Simulation summary

1. NbO2F (Cc): r2SCAN BTE-calculated LTC along the a axis at room temperature using r2SCAN 3.05 W/(m K), lattice contribution to the thermal conductivity along b at room temperature (Boltzmann transport, r2SCAN meta-GGA) 3.05 W/(m K), c-axis lattice thermal conductivity at room temperature from the Boltzmann transport equation with r2SCAN 3.81 W/(m K), thermal-conductivity-weighted median phonon mean free path at room temperature from r2SCAN BTE calculations 4.2 nm, directionally averaged lattice thermal conductivity κ_l at room temperature for a monoisotopic composition (Peierls–Boltzmann equation, r2SCAN) 3.31 W/(m K), 4-phonon to total scattering rate ratio for heat-carrying modes (phonon BTE, r2SCAN, 300 K) 16.0 %